{"compound": "WTe2 on HfS2", "method": "HSE06 with r2SCAN's spin-orbit shift", "remark": "unreliable, as it has next to no gap", "calculated band gap of HfS2 [eV]": 2.007, "calculated band gap of WTe2 [eV]": 1.139}